First-principles data

BaPd<sub>2</sub>Bi in Pmmn, No. 59; Eliashberg theory (on r²SCAN's linear response, with PBEsol's spin-orbit correction); λ × mean-squared phonon energy from r2SCAN (SOC correction included, if any) 37 meV²; logarithmic moment ω<sub>log</sub> of the Eliashberg spectral function at the r2SCAN level, after any spin-orbit correction 6.1 meV